1. CaGa₂S₄ (calcium thiogallate) in No. 66, T = 600 K: DFT-r2SCAN median group velocity of heat-carrying phonons along the direction of lowest thermal conductivity 1.9 km s⁻¹, median phonon lifetime (heat-carrying modes, minimum-κ direction) 3.7 ps
2. half-Heusler LiMgSb, keeping the LiMgBi lattice: GW (G₀W₀@PBE) theoretical bandgap 1.8 eV
3. K2NiF4-type Ba₂ZrO₄: DFT-r2SCAN hole effective mass in the ab plane 3.9 m_0, hole eff. mass (c direction) 0.99 m_0
4. a-Ga₂O₃, Ag interstitial, average over sites: DFT-HSE06 (remark: this method missed its lab check; a learned potential made the glass; only 1 of 6 sites gave a value) E_t − E_V, vertical transition 0 → +1 1.89 eV, E_c − E_vert(0→+1) 1.90 eV, E_t − E_V, vertical transition 0 → -1 4.02 eV, E_c − E_vert(0→-1) -0.23 eV
5. monoclinic Ba₃As₁₄(001) covered by cubic Na₂Se(110): r²SCAN+rVV10 W_sep 0.25 J m-2, shortest interfacial contact distance 2.71 angstrom, interfacial dipole energy -0.87 eV
6. Rh₆Sn₅B₂ in No. 189: PBEsol + spin-orbit coupling relative increase in electrical resistivity with temperature at 300 K 0.37 % per K, volume resistivity at 77 K 3.3 μΩ cm, electrical resistivity ρ at 300 K of a 8 nm wire oriented along the most favourable of the three axes 48 μΩ cm, 300 K current-weighted mean free path of conduction electrons 12 nm, Drude relaxation time at 300 K 22 fs, electronic thermal conductivity from the Wiedemann–Franz law at 300 K 35 W m-1 K-1
7. ordered Ta₀.₂₅Nb₀.₇₅C in No. 221: DFT (LDA) formation enthalpy -0.6 eV per atom
8. Mo0.25W0.75Te2 on MoTeS: r²SCAN+rVV10 with HSE06 band edges (remark: unreliable, as it has next to no gap; this method failed a lab check: barrier for holes) VBO (MoTeS relative to Mo₀.₂₅W₀.₇₅Te₂) -1.252 eV